Mg15Si (No. 187)
functional: r²SCAN
energy released on N2 uptake: 4.87 eV per molecule
N2 mass uptake (step 1): 7.1 %